amorphous SiYAlMgON (27.4 at.% Si, 4.1 at.% Y, 3.7 at.% Al, 2.2 at.% Mg, 50 at.% O and 12.5 at.% N) / r2SCAN+rVV10 (remark: a learned potential made the glass) / Cahill minimum lattice thermal conductivity at 300 K: 1.2 W/(m·K) / high-temperature minimum thermal conductivity (Cahill model): 1.5 W/(m·K) / P-wave velocity V$_P$: 6.78 km s⁻¹ / shear wave velocity: 3.84 km s⁻¹
amorphous 42TiO$_2$·33.1ZrO$_2$·10.5Nb$_2$O$_5$·14.4SiO$_2$ / r2SCAN+rVV10 (remark: a learned potential made the glass) / Cahill minimum lattice thermal conductivity at 300 K: 1.0 W/(m·K) / high-temperature minimum thermal conductivity (Cahill model): 1.2 W/(m·K) / P-wave velocity V$_P$: 5.57 km s⁻¹ / shear wave velocity: 3.00 km s⁻¹
amorphous 56.9Al$_2$O$_3$·37.4HfO$_2$·5.7Nb$_2$O$_5$ / r2SCAN+rVV10 (remark: a learned potential made the glass) / Cahill minimum lattice thermal conductivity at 300 K: 1.2 W/(m·K) / high-temperature minimum thermal conductivity (Cahill model): 1.5 W/(m·K) / P-wave velocity V$_P$: 6.32 km s⁻¹ / shear wave velocity: 3.41 km s⁻¹
amorphous Al63Y37 oxide / r2SCAN+rVV10 (remark: a learned potential made the glass) / Cahill minimum lattice thermal conductivity at 300 K: 1.2 W/(m·K) / high-temperature minimum thermal conductivity (Cahill model): 1.4 W/(m·K) / P-wave velocity V$_P$: 6.52 km s⁻¹ / shear wave velocity: 3.53 km s⁻¹